DFT results

Compound; Space group; Method; Result
orthorhombic NbOsB; Pbam; r²SCAN; "intermediate-to-maximum principal plasma frequency ratio 0.60; solar absorption efficiency of a flat surface 45 %; light transmittance τ_v of a layer of thickness 10 nm under daylight illumination 14 %; LSPR quality factor −ε′/ε″ (λ = 633 nm) 0.00; reflectivity R(λ = 633 nm) 54 %; difference in %R between polarizations (λ = 633 nm) 2 points"
monoclinic Y4Co4Ga; C2/m; r²SCAN; "intermediate-to-maximum principal plasma frequency ratio 0.63; solar absorption efficiency of a flat surface 44 %; light transmittance τ_v of a layer of thickness 10 nm under daylight illumination 24 %; LSPR quality factor −ε′/ε″ (λ = 633 nm) 0.00; reflectivity R(λ = 633 nm) 54 %; difference in %R between polarizations (λ = 633 nm) 5 points"
Pt2Cu3; R-3m; r²SCAN; "intermediate-to-maximum principal plasma frequency ratio 1; solar absorption efficiency of a flat surface 27 %; light transmittance τ_v of a layer of thickness 10 nm under daylight illumination 27 %; LSPR quality factor −ε′/ε″ (λ = 633 nm) 0.96; reflectivity R(λ = 633 nm) 72 %; difference in %R between polarizations (λ = 633 nm) 0 points"
rhombohedral Ti3MoNi; R3m; r²SCAN; "intermediate-to-maximum principal plasma frequency ratio 1; solar absorption efficiency of a flat surface 36 %; light transmittance τ_v of a layer of thickness 10 nm under daylight illumination 15 %; LSPR quality factor −ε′/ε″ (λ = 633 nm) 0.11; reflectivity R(λ = 633 nm) 63 %; difference in %R between polarizations (λ = 633 nm) 1 points"
rhombohedral Pu2Cu17; R-3m; r²SCAN; "intermediate-to-maximum principal plasma frequency ratio 0.77; solar absorption efficiency of a flat surface 29 %; light transmittance τ_v of a layer of thickness 200 nm under daylight illumination 0.00 %; LSPR quality factor −ε′/ε″ (λ = 555 nm) 0.47; reflectivity R(λ = 555 nm) 59 %; difference in %R between polarizations (λ = 555 nm) 4 points"
hexagonal Hf3C2As; P63/mmc; r²SCAN; "intermediate-to-maximum principal plasma frequency ratio 1; solar absorption efficiency of a flat surface 49 %; light transmittance τ_v of a layer of thickness 10 nm under daylight illumination 21 %; LSPR quality factor −ε′/ε″ (λ = 633 nm) 0.00; reflectivity R(λ = 633 nm) 49 %; difference in %R between polarizations (λ = 633 nm) 10 points"
orthorhombic BaMg4Ag; Pmma; r²SCAN; "intermediate-to-maximum principal plasma frequency ratio 0.86; solar absorption efficiency of a flat surface 29 %; light transmittance τ_v of a layer of thickness 10 nm under daylight illumination 28 %; LSPR quality factor −ε′/ε″ (λ = 300 nm) 1.35; reflectivity R(λ = 300 nm) 63 %; difference in %R between polarizations (λ = 300 nm) 5 points"
orthorhombic Nb3Mo2Ru; Cmmm; r²SCAN; "intermediate-to-maximum principal plasma frequency ratio 0.99; solar absorption efficiency of a flat surface 35 %; light transmittance τ_v of a layer of thickness 200 nm under daylight illumination 0.00 %; LSPR quality factor −ε′/ε″ (λ = 555 nm) 0.15; reflectivity R(λ = 555 nm) 62 %; difference in %R between polarizations (λ = 555 nm) 1 points"
Dy6Ni2Sn; Immm; r²SCAN; "intermediate-to-maximum principal plasma frequency ratio 0.99; solar absorption efficiency of a flat surface 44 %; light transmittance τ_v of a layer of thickness 10 nm under daylight illumination 28 %; LSPR quality factor −ε′/ε″ (λ = 633 nm) 0.12; reflectivity R(λ = 633 nm) 54 %; difference in %R between polarizations (λ = 633 nm) 13 points"